Computed values

According to HSE06 with spin–orbit coupling, hole transport in AuCoS2 (R-3m) has a (S²σ/τ)_max at T = 300 K of 4.8 ×10¹⁰ W/(m K² s), a (S²σ/τ)_max at T = 600 K of 17 ×10¹⁰ W/(m K² s) and a (S²σ/τ)_max at T = 900 K of 37 ×10¹⁰ W/(m K² s).
According to r2SCAN, Sm4Co3Ga16 (P4/mmm) has an imaginary part of the dielectric constant due to interband transitions at 0.5 eV of 33, an imaginary part of the dielectric constant due to interband transitions at 0.75 eV of 32, an imaginary part of the dielectric constant due to interband transitions at 1 eV of 46, an imaginary part of the dielectric constant due to interband transitions at 1.25 eV of 36, an imaginary part of the dielectric constant due to interband transitions at 1.5 eV of 35 and an imaginary part of the dielectric constant due to interband transitions at 2 eV of 30.
According to r2SCAN+rVV10, Pm-3n Nb3Sn(110)/I-42d CuInTe2(110) has a shortest distance across the interface of 2.60 Å and an interface dipole Δ of -0.97 eV.
According to r2SCAN, PtCa2H4 (Pmmn) has a Bader partial charge averaged over Ca sites of 1.47 e, a Bader partial charge averaged over Pt sites of -1.21 e and a Bader partial charge averaged over H sites of -0.43 e.
At the r2SCAN+rVV10 level, SnZnBa2N (P2_1/m) shows a number of electrons in occupied 5p states per Ba atom of 6.0, a DOS-weighted average of E − E_F over occupied Ba 5p states of -13.02 eV, a number of electrons in occupied 3d states per Zn atom of 9.9, a DOS-weighted average of E − E_F over occupied Zn 3d states of -6.97 eV, a number of electrons in occupied 5s states per Sn atom of 1.7 and a DOS-weighted average of E − E_F over occupied Sn 5s states of -6.65 eV.
At the r2SCAN level, Ta3HfIn3Ba5O18 (P1) shows a density of 7.95 g/cm³ and a cohesive energy of 6.29 eV per atom.
At the r2SCAN level, Al8Cr4La (I4/mmm) shows a shear modulus G of 82 GPa and a Young's modulus of 190 GPa.
According to r2SCAN shifted to the HSE06 gap, Zn2OSe (I-42d) has a n_o(589 nm) of 2.60 and a c-axis refractive index at 589 nm of 2.64.
According to HSE06, a (100) thin film of AlGaZn2La (film thickness ca. 10 Å, Miller indices {100} referred to the underlying tetragonal lattice) has a WF of 3.90 eV.
According to r2SCAN, tungsten aluminium boride MAB phase has a magnetic moment of 0.00 μB per atom.
According to r2SCAN, Pt4RhCr (Fddd) has a Fermi-level DOS projected onto Cr 3d orbitals (per eV per Cr atom) of 1.18, a Fermi-level DOS projected onto Rh 4d orbitals (per eV per Rh atom) of 2.22 and a Fermi-level DOS projected onto Pt 5d orbitals (per eV per Pt atom) of 1.12.
At the r2SCAN+rVV10 level, ZrBaP2 (R-3m) shows a shear modulus G of 47.5 GPa, a Young's modulus of 118 GPa, a Poisson's ratio ν of 0.24, a density of 4.88 g/cm³, an incompressibility K of 76.3 GPa and a universal anisotropy index A^U of 1.1.
At the r2SCAN level, NiMg14Y (Amm2) shows a real dielectric function ε_1(633 nm) of -25 and an Im(ε) at 633 nm of 16.
According to r2SCAN, Sr2EuP2O8 (R-3m) has an E_above_hull of 12 meV/atom, a cohesive energy of 5.84 eV per atom and a density of 5.16 g/cm³.
According to PBEsol+DMFT at 600 K with a fixed double counting, Ga3Mn2 (I4/mmm) has a magnetic-ion character at the poorer band edge in DMFT, set to 0 if gapless or if a wide band determines the gap of 0.00 % and a mean persistent Mn moment (DMFT) of 2.92 μ_B.
At the r2SCAN+rVV10 with HSE06 band edges level, K vacancy in KTbS2 (R-3m) (in the growth that favours it most) (remark: further charges may be stable) shows a defect formation energy ΔH_D,q (q = +1, E_F = E_V) of 1.17 eV, a defect formation energy ΔH_D,q (q = 0, E_F = E_V) of 1.47 eV and a defect formation energy ΔH_D,q (q = -1, E_F = E_V) of 1.83 eV.